Zn3CdS4 (Amm2, No. 38)
functional: r2SCAN-L
volume of the unit cell: 337.2 Å³
number of formula units Z: 2

AuFe3 (Pm-3m, No. 221)
functional: LDA
volume of the unit cell (Z = 1): 49.05 Å³

ZrFeH (Pmma)
functional: r2SCAN+rVV10
remark: doubtful: the cells may be in different spin or electronic states, so their differences needn't come from the stated change
volume of the unit cell: 69.63 Å³
number of atoms in the cell: 6
volume per atom: 11.61 Å³

TiMoTc2 (Fm-3m)
functional: r2SCAN
volume of the unit cell (Z = 4): 237.6 Å³

Ti2GeO3 (C2, No. 5)
functional: r2SCAN+U
volume of the unit cell (Z = 16): 1293 Å³
volume per atom: 13.47 Å³

Mo4WTa (Cmmm, No. 65)
functional: PET-OMat-S (machine-learned potential)
volume of the unit cell (Z = 2): 194.3 Å³

PbMg2Ba2Ge (Imma, No. 74)
functional: HSE06
volume of the unit cell (24 atoms): 759.9 Å³
volume per atom: 31.66 Å³

NiPtRu2 (P3m1, No. 156)
functional: WC
volume of the unit cell (Z = 1): 53.04 Å³